Calculated properties

With SCAN, we obtain for PbSi3CGe3 (Pmm2) a volume of 20.4 Å³ per atom.

Calculations on trigonal LiSiC (#164) with HSE06 yield a volume of 12.3 Å³ per atom.